PBEsol+SOC run on orthorhombic Co2 W1 (Immm, no. 71) (remark: another spin order may be lower) finished: total magnetic moment = 0.78 μB/formula unit
r2SCAN+D4 run on tetragonal H1 Hf1 N1 O1 (P-42_1m, no. 113) finished: magnetic moment = 0.00 μB per formula unit
r2SCAN meta-GGA run on GdRuO4 (C2/c) finished: net magnetic moment = 0.00 μB per formula unit
r2SCAN meta-GGA run on tetragonal Ac2 K1 O5 Ru1 (P4/mbm, no. 127) finished: magnetic moment = 0.00 μB per formula unit